When GaNiTa₄ (space group P4/mcc) is calculated with r2SCAN, the elastic constant (C11) is 364 GPa, the elastic constant (C12) is 147 GPa, the elastic constant (C13) is 124 GPa, the elastic constant (C33) is 405 GPa, the elastic constant (C44) is 142 GPa and the elastic constant (C66) is 136 GPa.

When RbNaAg2Se2 (space group P-3m1) is calculated with HSE06, the computed band gap is 0.95 eV.